DFT results

monetite (dicalcium phosphate) (P1) by r2SCAN+U, at the ground state's structure -> predicted Ce³⁺ 5d level position below the host CBM 1.63 eV
monoclinic Y2Be2SiO7 (P2_1), site: Y1 by PBEsol, at the ground state's structure -> predicted Ce³⁺ 5d level position below the host CBM 0.97 eV